Computed values

Compound, Symmetry, Theory, Result
LaCuGa3, I4mm, r²SCAN, cell volume (10 atoms) 190.5 Å³
NbRh4Al5, P4/mmm, LDA, unit-cell volume (10 atoms) 135.3 Å³
Eu2Ge, Pnma, r²SCAN, cell volume V 357.6 Å³; number of formula units Z 4; volume per atom 29.80 Å³
CdI2-type SiS2, P-3m1, PBE+D3(BJ), unit-cell volume (3 atoms) 53.00 Å³
AlLu2TaO7, Cmcm, r²SCAN, cell volume V 535.2 Å³; number of formula units Z 4; volume per atom 12.16 Å³
HfAl4GeSb, Amm2, r²SCAN, unit cell volume (154 atoms) 3248 Å³
Rb2SrV4O12, P4/nbm, r2SCAN+U, volume of the unit cell 672.2 Å³; number of formula units Z 2
Sc4SiSe3, I4/mmm, PET-OMAD-S (machine-learned potential), unit-cell volume 315.1 Å³; number of atoms in the cell 16
In2Ga2AlP5, R3m, MACE-MPA-0 (machine-learned potential), cell volume (hexagonal axes) 694.3 Å³; number of formula units Z 3
Sc2HfN3, I4/mmm, PBEsol, cell volume (12 atoms) 134.2 Å³
BaCr2SnS5, I4/mmm, r²SCAN, volume of the unit cell 968.4 Å³; number of atoms in the cell 36
HfGeO4, I-4m2, PET-OMat-S (machine-learned potential), unit-cell volume (Z = 2) 151.3 Å³
FeVO4, F222, HSE06, unit cell volume (Z = 4) 262.2 Å³; volume per atom 10.92 Å³
AuAlClBr3, P1, r2SCAN+D4, volume of the conventional unit cell (6 atoms) 189.0 Å³; volume per atom 31.49 Å³
KZn4(BO3)3, P2/c, optB88-vdW, unit cell volume 433.2 Å³; number of formula units Z 2; volume per atom 12.74 Å³
CuSnAsTe, R3m, PET-OMAD-S (machine-learned potential), "unit-cell volume (hexagonal axes, 12 atoms) 321.0 Å³; volume per atom 26.75 Å³"
Al5P2As3, Cm, GFN1-xTB (tight binding), cell volume 429.7 Å³; number of formula units Z 2; volume per atom 21.48 Å³
AlSCl7, Pc, r2SCAN+rVV10, unit cell volume (18 atoms) 487.3 Å³
MgO2, Pa-3, PET-OMAD-S (machine-learned potential), unit cell volume 113.5 Å³; number of formula units Z 4
NiPdGeSi, Pm, PET-OMat-S (machine-learned potential), cell volume V 114.6 Å³; number of atoms in the cell 8
BaNbSbO6, Cm, PBEsol, conventional cell volume 284.0 Å³; number of formula units Z 2; volume per atom 15.78 Å³
Mo4IrPt3, Pmm2, LDA, unit cell volume (Z = 1) 115.7 Å³
MnCo, Pmma, MEAM (force field), unit cell volume 45.68 Å³; number of formula units Z 2
GaAlO3, Pmn21, r²SCAN, volume of the conventional unit cell 139.8 Å³; number of formula units Z 2